First-principles data

| formula | space group | theory | result |
|---|---|---|---|
| Tl$_{31}$Cu(P$_2$O$_7$)$_8$ | P3, no. 143 | DFT-r2SCAN | cell volume V 1754 Å³; number of atoms in the cell 104; volume per atom 16.87 Å³ |
| Ba$_3$PbSn$_4$O$_{12}$ | R3m, no. 160 | DFT-r2SCAN | cell volume V (hexagonal axes) 840.6 Å³; number of atoms in the cell 60 |
| Cs2Na2OI2 | I4/mmm | MACE-MPA-0 (machine-learned potential) | unit cell volume (Z = 2) 499.2 Å³ |
| Na$_3$CaTa$_4$N$_8$ | R$\bar{3}$m, no. 166 | DFT-PBEsol | unit cell volume (hexagonal axes) 562.8 Å³; number of formula units Z 3; volume per atom 11.73 Å³ |